Crystal & Symmetry & Theory & Result & expt. \\
\hline
C12H10Cl3NO3S & P21/m, #11 & r2SCAN+rVV10 & E_form -0.28 eV per atom & - \\
rock-salt NaCl & Fm-3m & AM05 & rigidity modulus μ of the isotropic aggregate 13.9 GPa; polycrystalline Young's modulus E 34.7 GPa; ν_iso 0.243; second-order elastic constant C11 45.9 GPa; second-order elastic constant C12 10.8 GPa; second-order elastic constant C13 10.8 GPa & shear modulus = 15 GPa (halite), Young's modulus = 40 GPa (rock salt), Poisson's ratio = 0.25 (298 K), C11 = 48.7 GPa (cubic, single crystal, 298 K), C12 = 12.7 GPa (NaCl type, single crystal) \\
Rb2VBr4Cl2 & I4/mmm & r2SCAN+U+rVV10 & volume 29.4 Å^3/atom & - \\
XA-type CoFe2Si & - & vdW-DF2 & spin moment of iron 2.63 μB; spin moment of cobalt 1.07 μB & - \\